First-principles data

crystal; symmetry; system; method; remark; result
InSbO4; P21/c; -; PBE; -; net spin moment 0.00 μB/atom
NaCl-type cadmium selenide; -; -; PBEsol; -; "average vF 4.429 10⁵ m/s; ΔE relative to the ZB phase 92.66 meV/atom"
WVN2; Imm2; -; PBEsol; -; "νH 0.233; longitudinal wave speed cL in a polycrystal 7.806 km/s; polycrystalline shear wave velocity 4.606 km/s; elastic Debye temperature θD 724.3 K"
In2Na; Fd-3m; -; revPBE+D3(BJ); -; near-Fermi-level density of states (DOS, window half-width ≈ 0.2 eV) 0.467 states/eV per atom
KVN2; P4/nmm; -; r2SCAN+rVV10; -; "shear modulus 40 GPa; E 103 GPa"
Al3U2C4; P63/mmc; -; r2SCAN; -; "calculated density 8.43 g/cm3; decomposition energy (negative if stable) 20 meV/atom; cohesive energy of the solid 6.10 eV/atom; DOS(EF) 0.74 per eV per atom"
GaScYN3; P3m1; -; PET-OMAD-S (machine-learned potential); -; bulk modulus B 187 GPa
Ba2Ga3SnH3; P3m1; -; PBE; -; "calculated density 5.37 g/cm3; decomposition energy (negative if stable) 1 meV/atom; cohesive energy of the solid 2.88 eV/atom; DOS(EF) 0.01 per eV per atom"
ScNaO2; C2/c; -; HSE06; -; computed VBM–CBM gap 5.64 eV
CoV2B2; Immm; -; r2SCAN; -; "calculated density 6.59 g/cm3; decomposition energy (negative if stable) 95 meV/atom; cohesive energy of the solid 5.93 eV/atom; DOS(EF) 0.67 per eV per atom"
WSr3N4; P-421c; gap: own, wavelength: 589, thickness: 500; r2SCAN with independent particles and r2SCAN's gap, where absorption reaches 1 per μm; by direct transitions alone, 0.22 eV above the indirect gap; E(α = 1 μm⁻¹) 2.73 eV
BeMgF4; Cmcm; -; r2SCAN+rVV10; -; static relative permittivity 5.0